Simulation summary

Calculations on Pd2SnS3 (P-3m1, No. 164) with r2SCAN yield a total spin moment M_spin with spin–orbit coupling (SOC) of 0.66 μB per formula unit.

With r²SCAN+U, we obtain for SrPu4O12 (C2/m, No. 12) a total spin moment M_spin with spin–orbit coupling (SOC) of 9.48 μB per formula unit.

With r2SCAN, we obtain for Ir2VGa (I4/mmm) a total spin moment M_spin with spin–orbit coupling (SOC) of 0.50 μB per formula unit.

Calculations on WNi6Rh (I4/mmm, No. 139) with r2SCAN yield a total spin moment M_spin with spin–orbit coupling (SOC) of 2.25 μB per formula unit.